| Formula | Symmetry | Case | Functional | Remark | Result | observed |
|---|---|---|---|---|---|---|
| amorphous Hf74Al17Si9 oxide | - | - | r²SCAN+rVV10 | a learned potential made the glass | harmonic heat capacity (100 K) 0.123 J/(g K); harmonic heat capacity (150 K) 0.187 J/(g K); harmonic heat capacity (200 K) 0.239 J/(g K); harmonic heat capacity (250 K) 0.279 J/(g K); harmonic heat capacity (300 K) 0.310 J/(g K); harmonic heat capacity (400 K) 0.350 J/(g K) | - |
| CaInSi | P63/mmc, hexagonal | under an applied pressure of 2 GPa | MACE-MPA-0 (machine-learned potential) | - | volume 23.2 Å³ per atom | - |
| Mg6Sn2Ge | Immm, orthorhombic | - | r²SCAN | - | rms displacement at 298 K (Ge, a) 0.095 Å; rms displacement at 298 K (Ge, b) 0.094 Å; rms displacement at 298 K (Ge, c) 0.090 Å | - |
| Cs8Zn3BeTi4O16 | C2, monoclinic | - | DD-RSH-CAM with spin-orbit coupling | - | computed band gap 7.35 eV | - |
| Mg3S2Se | Cc | - | GGA-PBEsol | - | computed band gap 2.94 eV | - |
| ZnSb2 | Pna21, orthorhombic | - | PET-MAD-S 1.6 (machine-learned potential) | - | lowest optical phonon at the zone centre (negative if imaginary) 38.33 cm⁻¹ | - |
| CaLa2Se4 | Cmcm, orthorhombic | - | r²SCAN+rVV10 | - | hole mass (along c) 0.38 m_e; hole mass (along a) 5.0 m_e; hole mass (along b) 6.5 m_e | - |
| LiCaGe2 | Pnma, orthorhombic | - | r²SCAN | - | field gradient Vzz (Li) -0.06 ×10²¹ V/m²; field gradient's asymmetry (Li) 0.79; quadrupole coupling size (Li) 0.054 MHz; highest NQR line (Li) 0.030 MHz; field gradient Vzz (Ca) -1.78 ×10²¹ V/m²; field gradient's asymmetry (Ca) 0.98 | - |
| amorphous Si–O–N (38.3 at.% Si, 32.1 at.% O and 29.6 at.% N) | - | - | r²SCAN+rVV10 | a learned potential made the glass | mean Born charge (N) -2.19 e; mean Born charge (O) -1.85 e; mean Born charge (Si) 3.25 e | - |
| Cs2TeSOF4 | Cm | - | r²SCAN | - | volume 22.7 Å³ per atom | - |
| Tutton salt Cs2Mg(SO4)2·6H2O | - | - | r²SCAN | - | energy above hull 0.0 meV/atom; cohesive energy 3.98 eV/atom; density 2.70 g/cm³ | density 2.676 g/cm³ (293 K) |
| Rh5Ir2Zn | I4/mmm, tetragonal | - | r²SCAN | - | nearest neighbours (Rh–Ir) 2.66 Å; nearest neighbours (Rh–Zn) 2.70 Å | - |
| Ba6Ga5N | R-3c, rhombohedral | tin atom occupying a gallium lattice site (Sn_Ga) (4-fold site), 1 in every 10 substituted | r²SCAN+SOC | doubtful: it includes the strain energy of another functional's geometry | substitution energy -0.33 eV | - |
| FeBSi | C2/m, monoclinic | - | MACE-MPA-0 (machine-learned potential) | - | volume 9.8 Å³ per atom | - |
| YNiAl5 | P4/mmm, tetragonal | - | MACE-MPA-0 (machine-learned potential) | - | lowest optical phonon at the zone centre (negative if imaginary) 137.7 cm⁻¹ | - |
| Li6Eu2P5 | I4/mmm, tetragonal | - | r²SCAN | - | magnetisation 0.68 T; spin polarisation at Fermi level 57 % | - |
| BiB2O4(OH) | P31, trigonal | - | r²SCAN | - | highest polar longitudinal frequency 3577 cm-1 | - |
| Ni4AlGeO8 | R3m | start: HSE06 | spin-polarised G0W0 from HSE06 (with r²SCAN+U's spin-orbit coupling added) | - | band gap by G0W0 from HSE06 with spin-orbit coupling 2.49 eV; splitting of the conduction edge between the spins by G0W0 from HSE06 with spin-orbit coupling 1.46 eV; margin from the conduction edge up to the lowest empty d level by G0W0 from HSE06 with spin-orbit coupling 0.00 eV | - |
| La2FeNiSi4 | Amm2, orthorhombic | - | r²SCAN | - | resistivity times mean free path along worst axis 32.2 ×10⁻¹⁶ Ω m² | - |
| SiSSe | P-1, triclinic | arsenic atom occupying a sulfur lattice site (As_S), 1 in every 12 substituted | SevenNet-l3i5+D3(BJ) (machine-learned potential) | - | substitution energy 1.82 eV | - |
| P-3m1 Er2O2Se(01-11) on Pbcm TlF(100) | - | - | r²SCAN+rVV10 | - | work of separation 0.36 J/m²; shortest distance across 2.16 Å; interface dipole 0.66 eV | - |
| Ta2V3Mn | R-3m, rhombohedral | - | DFT-LDA | - | density of states within about 0.2 eV of the Fermi level 0.469 states/eV per atom | - |
| Ba7SrTi8O24 | I4mm, tetragonal | Sr 3d5/2 XPS peak | HSE | - | binding energy from the valence band top 129.90 eV | - |
| LiMgPdSn-type CrFeCoGa (100) | - | CrGa-terminated, with FeCo beneath and, on the other side, FeCo-terminated, with CrGa beneath | r²SCAN | - | mean surface energy 2.32 J/m²; mean tensile surface stress averaged over directions 2.0 N/m | - |
| YCd3 | Cmcm, orthorhombic | - | r²SCAN | - | highest phonon energy 20 meV | - |
| Na5InF8 | I-4, tetragonal | - | PET-MAD-S 1.6 (machine-learned potential) | - | elastic Debye temperature 353.3 K | - |
| Ir2Pt6BeSi3 (310) | Cmmm, orthorhombic | - | r²SCAN | - | surface energy 2.14 J/m² | - |
| Mn2O2(SeO3) | P-1 | - | r²SCAN+U+rVV10 | - | volume 12.6 Å³ per atom | - |
| AlGa3N2As2 | P3m1 | - | GGA-PBEsol | - | computed band gap 0.00 eV | - |
| CsRbK2OI2 | I4mm, tetragonal | - | SCAN+rVV10 | - | mean electron mass 0.35 electron masses | - |
| Sc3Hf3FeAs2 | P-62m, hexagonal | - | r²SCAN | - | resistivity times mean free path along worst axis 43.3 ×10⁻¹⁶ Ω m²; spin polarisation of current 44 % | - |
| ordered Cs0.8Rb0.2I | I4/mmm, tetragonal | - | r²SCAN+rVV10 | - | field gradient Vzz (Rb) -0.91 ×10²¹ V/m²; field gradient's asymmetry (Rb) 0.00; quadrupole coupling size (Rb) 2.93 MHz; highest NQR line (Rb) 1.46 MHz | - |